{"compound": "Ti4Ga2GeC", "space_group": "P-3m1", "system": "superlattice with a 1 + 1 repeat", "method": "hybrid DFT (HSE06)", "density of states within about 0.4 eV of the Fermi level [states/eV per atom]": 0.428}
{"compound": "NiCuSn2", "space_group": "Pmma", "method": "hybrid DFT (HSE06)", "density of states within about 0.4 eV of the Fermi level [states/eV per atom]": 0.363}